crystal  symmetry  system  method  remark  result
Mg5In6Sn  Immm  (011) surface, ending in half a plane of Sn over In  r2SCAN meta-GGA  -  tensile surface stress averaged over directions 0.9 N/m
tetragonal Ga4SnSb2Te  I-42m  -  HSE06 hybrid DFT  -  volume 29 Å³/atom
CuAu3(110)/AlInN2(100) [wurtzite (11-20)] interface  -  -  r2SCAN+rVV10  this method failed a lab check: work of separation  work of separation 2.18 J/m²
monoclinic La3Zn4Si2  C2/m  -  r2SCAN meta-GGA  -  states at the Fermi level 0.62 per eV per atom